Calculated properties

At the DFT (r2SCAN) level, BaAg8In4 (I4/mmm) shows a volume of 21.5 Å³/atom.

At the r²SCAN + SOC level, RbTiBr5 (Imm2) shows a valence spin splitting of 0.00 meV, a valence spin splitting coefficient α of 0.06 eV Å and a conduction spin splitting of 8 meV.

According to DFT (r2SCAN), La3Rh2Ir7 (R-3m) has an absorption of a small sphere in water (400 to 700 nm) of 11 μm²/μm³ and an absorption of a small sphere in water (700 to 1350 nm) of 3.1 μm²/μm³.

According to SCAN, HfTa2WO10 (P4) (at 10 GPa) has a volume of 12.0 Å³/atom.